CaHfGe2O7 (space group C2), holes by r2SCAN+SOC -> maximum PF/τ at room temperature 11 ×10¹⁰ W/(m K² s), maximum PF/τ at 600 K 16 ×10¹⁰ W/(m K² s), maximum PF/τ at 900 K 17 ×10¹⁰ W/(m K² s)
ZnO2 (space group Pa-3), holes by HSE06+SOC -> maximum PF/τ at room temperature 17 ×10¹⁰ W/(m K² s), maximum PF/τ at 600 K 50 ×10¹⁰ W/(m K² s), maximum PF/τ at 900 K 87 ×10¹⁰ W/(m K² s)
Ba2BiInO6 (space group Fm-3m), holes by HSE06+SOC -> maximum PF/τ at 900 K 100 ×10¹⁰ W/(m K² s)
Al4TiO8 (space group C2/m), electrons by r2SCAN+SOC -> maximum PF/τ at room temperature 16 ×10¹⁰ W/(m K² s), maximum PF/τ at 600 K 22 ×10¹⁰ W/(m K² s), maximum PF/τ at 900 K 25 ×10¹⁰ W/(m K² s)